Compound; Symmetry; System; Method; Remark; Result
tetragonal BaBe2Sb2; I4/mmm; -; HSE06 hybrid DFT; doubtful: it includes the strain energy of another functional's geometry; E_form -0.42 eV per atom
hexagonal BaPd2In3; P6/mmm; spin-orbit: if heavy; r2SCAN with the coupling to phonons; -; r2SCAN electronic specific heat coefficient γ, including any spin-orbit correction 14.77 mJ/(mol K²)
orthorhombic YMg4Zn; Pmma; -; r2SCAN meta-GGA; -; "EFG V_zz (Y) 3.94 ×10²¹ V/m²; asymmetry parameter of the electric field gradient at Y 0.31; EFG V_zz (Zn) -2.42 ×10²¹ V/m²; asymmetry parameter of the electric field gradient at Zn 0.17; Zn NQCC (absolute value) 7.14 MHz; highest-frequency Zn NQR line 2.13 MHz"
hexagonal Au5Zn4; P63/mcm; -; r2SCAN meta-GGA; -; DOS at E_F with SOC 0.27 per eV per atom
La2P3N7; C2/c; electrons; r2SCAN with spin–orbit coupling; -; "thermoelectric power at 900 K and a carrier density of 1e+18 cm⁻³ -780 μV K⁻¹; thermoelectric power at 900 K and a carrier density of 1e+19 cm⁻³ -582 μV K⁻¹; thermoelectric power at 900 K and a carrier density of 1e+20 cm⁻³ -385 μV K⁻¹; thermoelectric power at 900 K and a carrier density of 1e+21 cm⁻³ -195 μV K⁻¹"
cadmium tin phosphide (100) (I-42d)/cadmium sulfide (100) (F-43m) heterojunction, lattice match 2; -; -; HSE06 hybrid DFT; not checked against measurements; "valence-band edge of CdSnP2 above that of CdS 1.39 eV; conduction-band edge of CdSnP2 above that of CdS 0.48 eV"
N4IBr3Cl4; P-1; -; r2SCAN+D3(BJ); doubtful; hole effective mass (harmonic mean over directions) 1.672 mₑ
monoclinic Se2S; P21; at 8 GPa; rev-vdW-DF2; doubtful; hole effective mass (harmonic mean over directions) 0.171 mₑ